DFT results

Task: estimate the r²SCAN+D3(BJ) result for Nb2 Re2 S7 Te1 [Pm, #6] (+1% uniaxial strain along [010]).
Answer: hole mass (harmonic mean over directions) 0.985 m_e, energy relative to the unstrained cell 1.160 meV/atom and uniaxial stress, positive in tension 1.908 GPa

Task: estimate the r²SCAN with HSE06 band edges result for Mg incorporated on the Ga sublattice in Ca6 Ga1 N5 [P6₃/mcm, #193] (remark: further charges may be stable).
Answer: emission width at 300 K (electron capture at charge 0) 0.44 eV

Task: estimate the r2SCAN result for As2 Au2 K1 Rb3 [Pm, #6].
Answer: r2SCAN gap without the coupling 1.22 eV

Task: estimate the r2SCAN result for Ca2 P2 Pd5 [P4/mmm, #123].
Answer: interband ε2 (0.5 eV) 29, interband ε2 (0.75 eV) 40, interband ε2 (1 eV) 40, interband ε2 (1.25 eV) 37, interband ε2 (1.5 eV) 30 and interband ε2 (2 eV) 22

Q: What does r²SCAN+rVV10 give for amorphous silicon-boron-nitrogen-hydrogen (15 at.% Si, 22 at.% B, 31 at.% N and 32 at.% H, mass density 1.967 g cm⁻³) (remark: a learned potential made the glass)?
A: The Cahill-Pohl minimum thermal conductivity at 300 K is 1.5 W/(m K), the Cahill-Pohl minimum thermal conductivity at high temperature is 2.0 W/(m K), the longitudinal speed of sound is 7.51 km/s and the transverse speed of sound is 4.23 km/s.

Task: estimate the r2SCAN result for B1 Ca1 Cu1 N1 [P4/nmm, #129].
Answer: quadrupole coupling size (Cu) 5.14 MHz, highest NQR line (Cu) 2.57 MHz, field gradient Vzz (B) -2.52 ×10²¹ V/m², field gradient's asymmetry (B) 0.00, quadrupole coupling size (B) 2.47 MHz and highest NQR line (B) 1.24 MHz

Task: estimate the r2SCAN result for langasite-type La₃Ga₅SnO₁₄.
Answer: field gradient Vzz (La) -8.56 ×10²¹ V/m², field gradient's asymmetry (La) 0.67, quadrupole coupling size (La) 42.7 MHz, highest NQR line (La) 8.71 MHz, field gradient Vzz (Sn) -4.55 ×10²¹ V/m² and field gradient's asymmetry (Sn) 0.00

Q: What does r2SCAN give for Al2 Ta2 Ti1 [P4/mbm, #127]?
A: The permittivity at 633 nm (ε1) is 4.9 and the permittivity at 633 nm (ε2) is 16.